[r2SCAN meta-GGA] Pd7PtAg4 (P-1): electrons per atom (filled shells, Pd 4d) = 9.4, band centre from the Fermi level (filled shells, Pd 4d) = -2.16 eV, electrons per atom (filled shells, Pt 5d) = 9.0, band centre from the Fermi level (filled shells, Pt 5d) = -2.64 eV, electrons per atom (filled shells, Ag 4d) = 9.8, band centre from the Fermi level (filled shells, Ag 4d) = -4.19 eV